Computed values

Calculations on V2NiIr9 [P4/mmm] with r2SCAN meta-GGA yield an elastic constant (C11) of 526 GPa, an elastic constant (C12) of 234 GPa, an elastic constant (C13) of 240 GPa, an elastic constant (C33) of 530 GPa, an elastic constant (C44) of 237 GPa and an elastic constant (C66) of 270 GPa.
Calculations on TmTiGe [P4/nmm] with r2SCAN meta-GGA yield an elastic constant (C11) of 155 GPa, an elastic constant (C12) of 86.4 GPa, an elastic constant (C13) of 51.7 GPa, an elastic constant (C33) of 192 GPa, an elastic constant (C44) of 63.8 GPa and an elastic constant (C66) of 103 GPa.
Calculations on Y2CoNiSn4 [Pm] with r2SCAN meta-GGA yield an elastic constant (C11) of 114 GPa, an elastic constant (C12) of 45.8 GPa, an elastic constant (C13) of 62.4 GPa, an elastic constant (C22) of 133 GPa, an elastic constant (C23) of 73.8 GPa and an elastic constant (C33) of 141 GPa.
With r2SCAN meta-GGA, we obtain for ZrCuSi [I4/mmm] an elastic constant (C11) of 263 GPa, an elastic constant (C12) of 112 GPa, an elastic constant (C13) of 78.6 GPa, an elastic constant (C33) of 300 GPa, an elastic constant (C44) of 90.0 GPa and an elastic constant (C66) of 140 GPa.
Calculations on MnN2Se2 [C2/m] with r2SCAN+rVV10 yield an elastic constant (C44) of 3.6 GPa, an elastic constant (C55) of 4.1 GPa, an elastic constant (C66) of 27.1 GPa, an elastic constant (C15) of 0.8 GPa, an elastic constant (C25) of -1.3 GPa and an elastic constant (C35) of 1.1 GPa.
Calculations on Mo3Te4 [R-3] with r2SCAN meta-GGA yield an elastic constant (C11) of 61.6 GPa, an elastic constant (C12) of 20.6 GPa, an elastic constant (C13) of 28.9 GPa, an elastic constant (C33) of 50.0 GPa, an elastic constant (C44) of 29.2 GPa and an elastic constant (C14) of 19.2 GPa.
With r2SCAN meta-GGA, we obtain for BaYMgNbO6 [P1] an elastic constant (C45) of -5.6 GPa, an elastic constant (C46) of 1.9 GPa and an elastic constant (C56) of -11.2 GPa.
With r2SCAN meta-GGA, we obtain for Hf2Mo2C3 [C2/m] an elastic constant (C11) of 352 GPa, an elastic constant (C12) of 123 GPa, an elastic constant (C13) of 180 GPa, an elastic constant (C22) of 442 GPa, an elastic constant (C23) of 106 GPa and an elastic constant (C33) of 466 GPa.